Q: What does r²SCAN give for Fe15Cu5Al9 (Cmmm, orthorhombic)?
A: The unit-cell volume is 1429 Å³ and the number of atoms in the cell is 116.